Computed values

According to r2SCAN+rVV10, orthorhombic As2 I2 Rb5 (space group Cmce, #64) has a mean Bader charge (Rb) of 0.76 e, a mean Bader charge (As) of -1.08 e and a mean Bader charge (I) of -0.82 e. According to DFT (r2SCAN), monoclinic Au2 Ca3 Pd2 (space group C2/m, #12) has a mean Bader charge (Ca) of 1.36 e, a mean Bader charge (Pd) of -1.03 e and a mean Bader charge (Au) of -1.02 e. At the DFT (r2SCAN) level, Ca3PdAl3 (space group C2/m) shows a mean Bader charge (Ca) of 1.33 e, a mean Bader charge (Pd) of -2.65 e and a mean Bader charge (Al) of -0.45 e. At the DFT (r2SCAN) level, tetragonal Ag3 Ir1 La4 (space group P4/mmm, #123) shows a mean Bader charge (La) of 1.34 e, a mean Bader charge (Ir) of -1.75 e and a mean Bader charge (Ag) of -1.20 e. At the DFT (r2SCAN) level, orthorhombic Cr3 Ga2 Mo3 (space group Pmm2, #25) shows a mean Bader charge (Mo) of -0.06 e, a mean Bader charge (Cr) of 0.36 e and a mean Bader charge (Ga) of -0.46 e. At the r2SCAN+rVV10 level, C12H24Cl2CuMn2N4O8 (space group P-1) shows a mean Bader charge (Cl) of -0.75 e. According to r2SCAN+rVV10, triclinic C13H10BrNO (space group P-1, #2) has a mean Bader charge (C) of 0.11 e, a mean Bader charge (H) of 0.12 e, a mean Bader charge (O) of -1.24 e, a mean Bader charge (N) of -1.32 e and a mean Bader charge (Br) of -0.09 e. At the r2SCAN+U level, monoclinic Fe1 Hf1 O6 Sr2 (space group C2/m, #12) shows a mean Bader charge (Sr) of 1.63 e, a mean Bader charge (Fe) of 2.00 e, a mean Bader charge (Hf) of 2.62 e and a mean Bader charge (O) of -1.31 e. According to DFT (r2SCAN), rhombohedral N1 Sn1 Zr6 (space group R-3, #148) has a mean Bader charge (Zr) of 0.61 e, a mean Bader charge (Sn) of -1.62 e and a mean Bader charge (N) of -2.04 e. At the DFT (r2SCAN) level, orthorhombic Al1 O4 Si1 Tl1 (space group Pnma, #62) shows a mean Bader charge (Tl) of 0.81 e, a mean Bader charge (Al) of 2.59 e, a mean Bader charge (Si) of 3.34 e and a mean Bader charge (O) of -1.68 e. At the DFT (r2SCAN) level, VP2 (space group C2/m) shows a mean Bader charge (V) of 1.23 e and a mean Bader charge (P) of -0.61 e. According to DFT (r2SCAN), tetragonal Ni9 Ti2 V1 (space group P4/mmm, #123) has a mean Bader charge (Ti) of 1.46 e, a mean Bader charge (V) of 1.14 e and a mean Bader charge (Ni) of -0.45 e. At the DFT (r2SCAN) level, Tb2BiO2 (space group I4/mmm) shows a mean Bader charge (Tb) of 2.02 e, a mean Bader charge (Bi) of -1.23 e and a mean Bader charge (O) of -1.40 e. According to DFT (r2SCAN), PuAgCd (space group P-6m2) has a mean Bader charge (Pu) of 0.92 e, a mean Bader charge (Ag) of -0.59 e and a mean Bader charge (Cd) of -0.33 e. According to r2SCAN+U, tetragonal Ce1 O4 Sr1 V1 (space group I4mm, #107) has a mean Bader charge (Sr) of 1.58 e, a mean Bader charge (Ce) of 2.07 e, a mean Bader charge (V) of 1.92 e and a mean Bader charge (O) of -1.39 e. According to DFT (r2SCAN), Rh3Ir4 (space group I4/mmm) has a mean Bader charge (Rh) of 0.05 e and a mean Bader charge (Ir) of -0.04 e. According to DFT (r2SCAN), orthorhombic Co1 Er1 Ge2 (space group Cmcm, #63) has a mean Bader charge (Er) of 1.65 e, a mean Bader charge (Co) of -0.58 e and a mean Bader charge (Ge) of -0.53 e. At the DFT (r2SCAN) level, triclinic Ba2 Ir7 O18 (space group P-1, #2) shows a mean Bader charge (Ba) of 1.68 e, a mean Bader charge (Ir) of 1.93 e and a mean Bader charge (O) of -0.94 e. At the r2SCAN+rVV10 level, trigonal Br6 Na2 Sn1 (space group P-31m, #162) shows a mean Bader charge (Na) of 0.87 e, a mean Bader charge (Sn) of 1.80 e and a mean Bader charge (Br) of -0.59 e. According to r2SCAN+rVV10, monoclinic Bi3 Ca2 In2 (space group C2/m, #12) has a mean Bader charge (Ca) of 1.40 e, a mean Bader charge (In) of 0.29 e and a mean Bader charge (Bi) of -1.13 e. At the DFT (r2SCAN) level, Y5InSi2 (space group I4/mcm) shows a mean Bader charge (Y) of 1.41 e, a mean Bader charge (In) of -2.57 e and a mean Bader charge (Si) of -2.20 e. At the DFT (r2SCAN) level, tetragonal Ca1 La1 Si4 (space group I-4m2, #119) shows a mean Bader charge (Ca) of 1.39 e, a mean Bader charge (La) of 1.42 e and a mean Bader charge (Si) of -0.70 e. At the r2SCAN+rVV10 level, rhombohedral I6 K1 Li2 Sb1 (space group R-3, #148) shows a mean Bader charge (K) of 0.83 e, a mean Bader charge (Li) of 0.91 e, a mean Bader charge (Sb) of 1.09 e and a mean Bader charge (I) of -0.62 e. According to r2SCAN+rVV10, CaTcCl6 (space group C2/m) has a mean Bader charge (Ca) of 1.61 e, a mean Bader charge (Tc) of 1.71 e and a mean Bader charge (Cl) of -0.55 e.